{"formula": "C15 HfZn₂", "xc": "DFT (PBEsol)", "net moment per formula unit [μB]": 0.61}
{"formula": "spinel magnesium chromite", "xc": "r²SCAN+U", "net moment per formula unit [μB]": 0.00}
{"formula": "MnRuAl₂", "sg": "Fm-3m, No. 225", "xc": "DFT (r2SCAN)", "remark": "the magnetic order is undecided", "net moment per formula unit [μB]": 3.4}
{"formula": "Fe₂RuGa", "sg": "Fm-3m, No. 225", "xc": "DFT (PBEsol)", "remark": "another spin order may be lower", "net moment per formula unit [μB]": 5.22}
{"formula": "VMnCoAl", "sg": "P42/mmc", "xc": "DFT (PBE)", "net moment per formula unit [μB]": 0.00}
{"formula": "LuBi3O6", "sg": "Ia-3", "xc": "DFT (r2SCAN)", "net moment per formula unit [μB]": 0.00}
{"formula": "Mg₃Y₂Mn", "sg": "P4/mmm, No. 123", "xc": "DFT (r2SCAN)", "remark": "doubtful: it relaxed to a cell whose proportions differ from the given one's by over 8%; another spin order may be lower", "net moment per formula unit [μB]": 3.61}
{"formula": "LaAgNb₄O₁₂", "sg": "Pmc2₁, No. 26", "xc": "DFT (r2SCAN)", "net moment per formula unit [μB]": 0.00}
{"formula": "defect chalcopyrite HgAl₂Te₄", "xc": "DFT (r2SCAN)", "net moment per formula unit [μB]": 0.00}
{"formula": "Ge₅P₁₂Te₅", "sg": "Pm, No. 6", "xc": "r²SCAN+rVV10", "net moment per formula unit [μB]": 0.00}
{"formula": "Bi₂Sn₅As₂Te₅", "sg": "R-3m, No. 166", "xc": "r²SCAN+rVV10", "net moment per formula unit [μB]": 0.00}
{"formula": "Bi₁₃O₂₀", "sg": "P23, No. 195", "xc": "DFT (r2SCAN)", "net moment per formula unit [μB]": 0.00}
{"formula": "hafnium silicon selenide", "sg": "P4/nmm, No. 129", "xc": "DFT (r2SCAN)", "net moment per formula unit [μB]": 0.00}
{"formula": "CsCl-type ScAl", "xc": "r²SCAN+rVV10", "net moment per formula unit [μB]": 0.00}
{"formula": "Cu₆AlGaPtO₈", "sg": "F-43m, No. 216", "xc": "DFT (PBEsol)", "remark": "another spin order may be lower", "net moment per formula unit [μB]": 4.95}
{"formula": "LiZn₁₂", "sg": "I4/mmm, No. 139", "xc": "DFT (r2SCAN)", "net moment per formula unit [μB]": 0.00}